crystal, space group, case, theory, shear stress [GPa]
Ta2MoO8, #35, shear strain of +6.75% between the [010] and [001] directions, r²SCAN, 3.812